Simulation summary

DFT-r2SCAN gives BaSrHg4 in P6/mmm an electronic DOS at the Fermi energy of 0.73 per eV per atom.

PBEsol+DMFT predicts that MoNi$_{2}$Al intermetallic in P4/mmm, No. 123 has a largest paramagnetic-state d-shell local moment at long times of 0.089 μB, a maximum instantaneous local moment of a d shell of 1.772 μB and a QP mass enhancement of 1.269.

DFT-r2SCAN predicts that HoV$_{6}$Sn$_{6}$ intermetallic in P6/mmm, No. 191 has a holmium 5d occupation number per atom of 2.5, a Ho 5d-band center vs. E$_{F}$ (occupied states) of -2.34 eV, a vanadium 3d occupation number per atom of 4.0, a V 3d-band center vs. E$_{F}$ (occupied states) of -1.41 eV, a tin 5s occupation number per atom of 1.4 and a Sn 5s-band center vs. E$_{F}$ (occupied states) of -7.67 eV.

r2SCAN+U predicts that TiV$_{2}$O$_{4}$ (titanium vanadium oxide) in Fd$\bar{3}$m, No. 227 (temperature: 600 K) has a frequency at which the normalised accumulated lattice thermal conductivity reaches 50% of 95 cm^-1 and a frequency at which the normalised accumulated lattice thermal conductivity reaches 90% of 218 cm^-1.

DFT-HSE06 gives Ti$_{10}$Sn$_{7}$ intermetallic in P$\bar{3}$1m, No. 162 a DOS within ~0.4 eV of E$_{F}$ of 0.602 states/eV per atom.

Measurements on AgCuSe (eucairite (orthorhombic)) find a density of 7.887 g/cm³ (298 K, X-ray diffraction). DFT-r2SCAN gives copper silver selenide in Cmcm, No. 63 a shear modulus of 14.9 GPa, an elastic modulus (E) of 40.3 GPa, a Poisson coefficient of 0.35, a calculated density of 6.92 g/cm^3, a bulk modulus (K) of 38.1 GPa and a universal anisotropy index (5G_V/G$_{R}$ + K$_{V}$/K$_{R}$ − 6) of 1.9.

r2SCAN+rVV10 with HSE06 band edges gives a Cd antisite on the Hg site in HgCd$_{2}$Se$_{3}$ (mercury cadmium selenide) in Cc, No. 9 (at the allowed chemical potentials that minimize its formation energy) an E$_{form}$ (E$_{F}$ at midgap) of -0.06 eV.

r2SCAN+rVV10 gives Si$_{0.56}$Ca$_{0.44}$O$_{1.174}$N$_{0.258}$ glass (remark: a learned potential made the glass; this method failed its lab check; its conductivities tend to be low) a κ at 300 K in the Allen-Feldman model of 0.866 W m⁻¹ K⁻¹ and a thermal diffusivity at 300 K of 0.420 mm²/s.

DFT-r2SCAN gives Y$_{5}$Sn$_{3}$S (yttrium tin sulfide) in P6$_{3}$/mcm, No. 193 an ε′(633 nm) of 8.3 and an imaginary dielectric function ε$_{2}$(633 nm) of 17.

DFT-PBEsol predicts that Y$_{2}$ScN$_{3}$ (yttrium scandium nitride) in P$\bar{3}$m1, No. 164 (remark: without LO-TO splitting) has an ω$_{max}$(Γ) of 586 cm^-1.

PET-OMat-S (machine-learned potential) predicts that Gd$_{4}$Fe$_{3}$ReSi$_{4}$ (gadolinium iron rhenium silicide) in I$\bar{4}$2m, No. 121 has an atomic volume of 18.9 Å3/atom.

the study of a defect (r2SCAN, against HSE06's band edges) gives a Fe dopant on a Lu site in orthorhombic lutetium molybdate a defect formation energy for a midgap Fermi level, minimized over the allowed atomic chemical potentials of 0.38 eV.

r2SCAN+rVV10 gives PdO$_{2}$F$_{2}$ in P$\bar{1}$, No. 2 (remark: without LO-TO splitting) an ω$_{max}$(Γ) of 1190 cm^-1.

PBE0 gives SrAcGaTiO$_{6}$ in P2$_{1}$/m, No. 11 an electronic part of the relative permittivity (ε$_{el}$) of 4.44, a lowest optical phonon frequency at Γ of 4 cm^-1 and a wavenumber of the highest vibrational mode at the Brillouin zone center with TO–LO splitting of 806 cm^-1.

DFT-r2SCAN predicts that Sc$_{6}$Ge$_{2}$PS$_{3}$ in C2/m, No. 12 has an imaginary part of the interband dielectric function at 3 eV of 9.2 and an imaginary part of the interband dielectric function at 5 eV of 6.8.

r2SCAN+rVV10 predicts that amorphous Pb36Zr34Al30 oxide (remark: a learned potential made the glass) has a specific heat capacity in the harmonic approximation at 100 K of 0.159 J/(g K), a specific heat capacity in the harmonic approximation at 150 K of 0.226 J/(g K), a specific heat capacity in the harmonic approximation at 200 K of 0.278 J/(g K), a specific heat capacity in the harmonic approximation at 250 K of 0.317 J/(g K), a specific heat capacity in the harmonic approximation at 300 K of 0.345 J/(g K) and a specific heat capacity in the harmonic approximation at 400 K of 0.382 J/(g K).

DFT-r2SCAN gives 6H-perovskite Ba$_{3}$ZrIr$_{2}$O$_{9}$ a CIELAB lightness L* of 58, an a* value of -13, a CIE b* of 22 and a C* (CIELAB color) of 25.

r2SCAN+rVV10 predicts that GaMo$_{3}$Te$_{3}$ (gallium molybdenum telluride) in P6$_{3}$/m, No. 176 has a Ga-site field-gradient asymmetry parameter of 0.00, a principal EFG component V$_{zz}$ at the Mo site of -6.93 ×10²¹ V/m² and a Mo-site field-gradient asymmetry parameter of 0.51.

r2SCAN+D3(BJ) gives ordered In$_{0.25}$Ga$_{0.75}$Te$_{0.5}$S$_{0.5}$ in P3m1, No. 156 ([1$\bar{1}$00], [11$\bar{2}$0] shear strain component = +3.38%) a mean NN distance of 2.502 angstrom, a d$_{min}$(In–first shell) of 2.607 angstrom and a distance from indium to the furthest atom in its first coordination sphere of 2.761 angstrom.

r2SCAN+rVV10 predicts that Fm-3m Pt(110) on Pnma PbCl2(001), fit 2 (remark: this method failed a lab check: work of separation) has a W$_{sep}$ of 1.09 J/m².

r2SCAN+U gives Ag6MnF12 in R-3 an atomic volume of 14.5 Å3/atom.

r2SCAN+rVV10 gives C$_{13}$H$_{18}$N$_{2}$O$_{4}$S in P$\bar{1}$, No. 2 an energy above the convex hull of 219 meV/atom, a cohesive energy of 4.62 eV atom⁻¹ and a calculated density of 1.48 g/cm^3.

DFT-r2SCAN gives Li$_{3}$U$_{3}$S$_{8}$ (lithium uranium sulfide) in R$\bar{3}$m, No. 166 an energy above the convex hull of 24 meV/atom, a cohesive energy of 4.86 eV atom⁻¹, a calculated density of 4.88 g/cm^3 and a formation energy with SOC of -1.680 eV atom⁻¹.

r2SCAN's bands fitted to HSE06's (with spin-orbit coupling) gives MgZn4Te5 in I-4 (temperature: 900, bands: hse06, carriers: holes, doping: 19) an E$_{g}$ used (HSE06+SOC) of 2.12 eV.